Within DFT (r2SCAN), Y2NiZn in P21/m is found to have an incompressibility of 67 GPa.

rhombohedral Ir2PdSc4Zn in #166 was studied in DFT (r2SCAN), where its incompressibility equals 138 GPa.

tetragonal NaTe2 in #140 was studied in DFT (r2SCAN), where its incompressibility equals 27 GPa.

orthorhombic FeGaTa in #74 was studied in DFT (r2SCAN), where its incompressibility equals 189 GPa.

orthorhombic CsO2Sc in #33 was studied in DFT (r2SCAN), where its incompressibility equals 46 GPa.

trigonal Cu2Sb2SnSr in #164 was studied in DFT-PBEsol, where its incompressibility equals 57 GPa.

Within DFT (r2SCAN), orthorhombic P2S6Ti in #43 is found to have an incompressibility of 14 GPa.

monoclinic Ag2F8Ni in #14 was studied in r²SCAN+U, where its incompressibility equals 37 GPa.

Within DFT-PBEsol, tetragonal AuRuZnZr in #119 is found to have an incompressibility of 180 GPa.

Within r²SCAN+U, double perovskite Ba2MoNiO6 in #225 is found to have an incompressibility of 144 GPa.

trigonal Ga2Pt2SrZn in #164 was studied in DFT (r2SCAN), where its incompressibility equals 91 GPa.

Within vdW-DF2, rhombohedral Sb in R-3m is found to have an incompressibility of 20 GPa. In the lab, it shows a bulk modulus of 38.3 GPa (298 K, isothermal).

Within DFT (r2SCAN), tetragonal B4CaRu4 in #86 is found to have an incompressibility of 227 GPa.

Within DFT (r2SCAN), orthorhombic AuCaZn2 in #63 is found to have an incompressibility of 70 GPa.

tetragonal CdHfMg2 in #123 (cell parameters taken from TiCdMg2) was studied in PET-MAD-S 1.6 (machine-learned potential), where its incompressibility equals 81 GPa.

Within r²SCAN+rVV10, NiAuBi2 in P-3m1 is found to have an incompressibility of 95 GPa.